Pd4Pt4Bi (space group I4/mmm) by r2SCAN -> states at Fermi level with spin-orbit coupling 0.85 per eV per atom
Sc6PtAu5 (space group No. 71) by r2SCAN -> states at Fermi level with spin-orbit coupling 0.66 per eV per atom
Ta2VB4 (space group Immm) by r2SCAN -> states at Fermi level with spin-orbit coupling 0.35 per eV per atom, cohesive energy with spin-orbit coupling 7.14 eV/atom
AgInUTe3 (space group No. 63) by r2SCAN+rVV10 -> states at Fermi level with spin-orbit coupling 0.39 per eV per atom
Au3SnSb (space group P21/m) by r2SCAN+rVV10 -> states at Fermi level with spin-orbit coupling 0.29 per eV per atom
Ce2ReC2 (space group No. 62) by r2SCAN -> states at Fermi level with spin-orbit coupling 0.99 per eV per atom
Y2Au2Zn (space group P4/mbm) by r2SCAN -> states at Fermi level with spin-orbit coupling 0.78 per eV per atom
Pt2CuGe (space group Cmcm) by r2SCAN -> states at Fermi level with spin-orbit coupling 0.32 per eV per atom
Y5RuSb2 (space group Pnma) by r2SCAN+rVV10 -> states at Fermi level with spin-orbit coupling 0.73 per eV per atom
Sr2ZnBi5 (space group No. 107) by r2SCAN+rVV10 -> states at Fermi level with spin-orbit coupling 0.57 per eV per atom
Na3U2NpS6 (space group C2/m) by r2SCAN -> states at Fermi level with spin-orbit coupling 0.12 per eV per atom
W3Mo13 (space group Amm2) by r2SCAN -> states at Fermi level with spin-orbit coupling 0.49 per eV per atom
Ta2Fe5GaB2 (space group No. 127) by r2SCAN -> states at Fermi level with spin-orbit coupling 0.45 per eV per atom
AuIBr (space group No. 2) by r2SCAN+rVV10 -> states at Fermi level with spin-orbit coupling 0.51 per eV per atom
Ba2PtGaN (space group No. 11) by r2SCAN+rVV10 -> states at Fermi level with spin-orbit coupling 0.26 per eV per atom
TaCrSi (space group No. 189) by r2SCAN -> states at Fermi level with spin-orbit coupling 0.45 per eV per atom, cohesive energy with spin-orbit coupling 5.66 eV/atom
BaRh2Bi2 (space group No. 70) by r2SCAN+rVV10 -> states at Fermi level with spin-orbit coupling 0.63 per eV per atom
YIr6Ge4 (space group P-6m2) by r2SCAN -> states at Fermi level with spin-orbit coupling 0.32 per eV per atom
NbV8W3 (space group No. 156) by r2SCAN -> states at Fermi level with spin-orbit coupling 0.55 per eV per atom, cohesive energy with spin-orbit coupling 5.56 eV/atom
EuTl2Sn (space group Cmcm) by r2SCAN -> states at Fermi level with spin-orbit coupling 0.56 per eV per atom
BaLaPt8B2 (space group P6/mmm) by r2SCAN -> states at Fermi level with spin-orbit coupling 0.32 per eV per atom
Ti2NiPdAu2Al2 (space group P-4m2) by r2SCAN -> states at Fermi level with spin-orbit coupling 0.58 per eV per atom
Mo2Rh2Pt (space group C2/c) by r2SCAN -> states at Fermi level with spin-orbit coupling 0.80 per eV per atom
Ba12SrAu5 (space group Immm) by r2SCAN -> states at Fermi level with spin-orbit coupling 0.88 per eV per atom